Calculated properties

| crystal | symmetry | case | method | result |
|---|---|---|---|---|
| ScIrGa | P-62m | (10-10) facet, 6.1 Å film | vdW-DF-C09 | DOS near E_F (about ±0.2 eV) 0.602 states/eV per atom |
| PdAuZn | I4mm | +2.25% biaxial strain in the (001) plane | r2SCAN | DOS near E_F (about ±0.2 eV) 0.313 states/eV per atom; average v_F 8.646 10⁵ m/s; strain energy E_s -0.116 meV atom⁻¹; direction-averaged in-plane stress σ_ip (positive for tension) 0.329 GPa |